Q: What does evGW0@PBEsol give for Pb₂CdSTe₂ (P-3m1)?
A: The calculated direct gap E_g,dir is 1.142 eV.

Task: estimate the DD-RSH-CAM result for SrCaSnO4 (Cmcm).
Answer: calculated direct gap E_g,dir 5.868 eV

Q: What does DD-r2SCANH give for MgAl2Se4 (I-4)?
A: The calculated direct gap E_g,dir is 4.478 eV.

Q: What does GW (G0W0@PBE) give for scheelite-type calcium wolframate (uniaxial strain ε = +3% along [001])?
A: The calculated direct gap E_g,dir is 6.119 eV.

Task: estimate the vdW-DF3-opt2 result for the (110) surface plane of aluminum orthoniobate (AlNbO₄) (C2/c) (8.6 Å thick layer).
Answer: calculated direct gap E_g,dir 2.239 eV

Q: What does DFT-HSE06 give for B₂Al₄P₅As (P3m1) (+1.5% biaxial (0001) strain at constant perpendicular cell length)?
A: The calculated direct gap E_g,dir is 1.363 eV, the ΔE vs. the undeformed cell is 5.482 meV/atom and the direction-averaged in-plane stress σ_ip (positive for tension) is 3.177 GPa.

Q: What does HSE06+D3 give for C₈H₆N₂S₆ (P2₁/c) (pressurized to 1 GPa)?
A: The calculated direct gap E_g,dir is 1.320 eV.

Task: estimate the HSEsol result for BaSrBiF (P4/nmm).
Answer: calculated direct gap E_g,dir 1.303 eV